Calculated properties

compound & symmetry & theory & shortest C–neighbor distance in the first coordination shell [Å] & maximum first-shell C–neighbour separation r$_{max}$ [Å] \\
\hline
monoclinic C$_{10}$H$_8$I$_2$N$_2$Pt & C2/c & HSE06+D3 & 1.081 & 1.456 \\